Formula	Space group	Functional	Unit cell volume (20 atoms) [Å³]
ordered Sn0.4Si0.6C	Cm	PBE	252.2